DFT results

| Crystal | Space group | Case | Functional | Result |
|---|---|---|---|---|
| wurtz-stannite Cu2MgSiS4 | - | T = 600 K | DFT-r2SCAN | phonon frequency at which cumulative κ_lat reaches 50% of the total 37 1/cm; phonon frequency at which cumulative κ_lat reaches 90% of the total 70 1/cm |
| calcium thiocyanate | C2/c | T = 300 K | DFT-r2SCAN | phonon frequency at which cumulative κ_lat reaches 90% of the total 162 1/cm |
| CaPdP2O7 | Imma | T = 300 K | DFT-r2SCAN | phonon frequency at which cumulative κ_lat reaches 50% of the total 65 1/cm; phonon frequency at which cumulative κ_lat reaches 90% of the total 202 1/cm |
| LiSi2B | P42/nmc | T = 600 K | DFT-r2SCAN | phonon frequency at which cumulative κ_lat reaches 50% of the total 119 1/cm; phonon frequency at which cumulative κ_lat reaches 90% of the total 217 1/cm |